SrCuMn2Se4 (Cmcm) by r2SCAN meta-GGA → second-order elastic constant C44 3.5 GPa, second-order elastic constant C55 26.0 GPa, second-order elastic constant C66 24.0 GPa